First-principles data

[TM] PtIr [P4/nmm]: average DOS within approximately ±0.2 eV of the Fermi level = 1.119 states/eV per atom, ⟨vF⟩ = 4.502 10⁵ m/s
[r2SCAN+rVV10 with HSE06 band edges] Ba4SeS3 [Cmmm], interstitial S, in the growth that favours it most: ΔHf (EF = E_VBM + Eg/2) = 1.33 eV
[DFT-r2SCAN] Sc2PdK3O6 [C2/m]: electron DOS mass mde = 15 m0, effective DOS Nc (T = 300 K) = 1.4e+21 per cm³, gap to the next-higher conduction band in the same spin channel = 0.00 eV, effective mass of holes = 24 m0, valence-band density-of-states effective mass = 13 m0, effective valence band density of states (300 K) = 1.2e+21 per cm³
[SevenNet-0 (machine-learned potential)] WLaF6 [Fm-3m], keeping the ScWF6 lattice: lowest ω_opt(Γ) (< 0 if imaginary) = -194.9 1/cm
[r2SCAN+rVV10] Co12Nd12CsSi12 [Cmmm]: enthalpy of formation = -0.60 eV/atom
[DFT-PBEsol] Mg3ZnO4 [Cmmm], +2% biaxial strain in the (001) plane: lowest ω_opt(Γ) (< 0 if imaginary) = 147.0 1/cm, mean κ_lat (T = 300 K) = 13.39 W/mK, lattice thermal conductivity (κxx + κyy + κzz)/3 at room temperature with one isotope per element = 13.76 W/mK
[r2SCAN+rVV10 with HSE06 band edges] Pm-3m FeNi3(100) on Pnna GeAsSe(001) (remark: this method failed a lab check: a barrier's change between two metals on one substrate): ΦBn = 1.45 eV, ΦBp = 0.82 eV
[DFT-r2SCAN] PtIrFeTa [Pmmm]: partial DOS of Ta 5d states at EF per eV and Ta atom = 0.31, partial DOS of Fe 3d states at EF per eV and Fe atom = 0.55, partial DOS of Ir 5d states at EF per eV and Ir atom = 0.16, partial DOS of Pt 5d states at EF per eV and Pt atom = 0.13
[r2SCAN+rVV10] Bi5La6Sb [C2/m] (remark: metallic, and in good metals electrons carry most of the heat): Pugh ratio (K/G) = 1.73, longitudinal acoustic velocity = 3.52 km s⁻¹, shear-wave speed cs = 2.01 km s⁻¹, vm = 2.24 km s⁻¹, Debye temperature θD = 202 K, glass limit of κ_lat = 0.38 W/mK
[DFT-r2SCAN] Fe5Nb2GeB2 [P4/mbm]: Ge quadrupolar coupling constant CQ (absolute value) = 15.5 MHz, highest zero-field quadrupole resonance frequency of the Ge nuclei = 2.58 MHz, principal component of the electric field gradient at the boron site = -0.19 ×10²¹ V/m², electric field gradient asymmetry η at the boron nucleus = 0.35, B quadrupolar coupling constant CQ (absolute value) = 0.182 MHz, highest zero-field quadrupole resonance frequency of the B nuclei = 0.093 MHz
[BEEF-vdW] CuNiSr2As2 [P-6m2], V(Cu)^0 center, periodic cell with 24 atoms (remark: doubtful): average DOS within approximately ±0.4 eV of the Fermi level = 0.570 states/eV per atom
[HISS] RhW2 [Fd-3m], keeping the Cr2Rh lattice: lowest ω_opt(Γ) (< 0 if imaginary) = -44.75 1/cm
[DFT-r2SCAN] AlB2-type HfB2: principal component of the electric field gradient at the hafnium site = 10.6 ×10²¹ V/m², electric field gradient asymmetry η at the hafnium nucleus = 0.00, Hf quadrupolar coupling constant CQ (absolute value) = 866 MHz, highest zero-field quadrupole resonance frequency of the Hf nuclei = 186 MHz, principal component of the electric field gradient at the boron site = 0.06 ×10²¹ V/m², electric field gradient asymmetry η at the boron nucleus = 0.00
[r2SCAN+rVV10] Sn2LaS4 [Cmcm]: average QTAIM charge of La = 1.90 e, average QTAIM charge of Sn = 1.24 e, average QTAIM charge of S = -1.09 e
[DFT-r2SCAN] FrSiP2O7F [P21]: n(Si 3p) per atom summed over filled states = 0.9, occupied Si 3p band center relative to the valence band maximum = -6.89 eV, n(P 3p) per atom summed over filled states = 1.1, occupied P 3p band center relative to the valence band maximum = -5.82 eV, n(O 2p) per atom summed over filled states = 5.1, occupied O 2p band center relative to the valence band maximum = -3.23 eV
[r2SCAN+SOC] Sr3Ga2As4 [C2/c]: ratio of electrical conductivity to relaxation time at 600 K without doping = 0.00014 ×10¹⁸ per Ω m s, ratio of electrical conductivity to relaxation time at 900 K without doping = 0.0082 ×10¹⁸ per Ω m s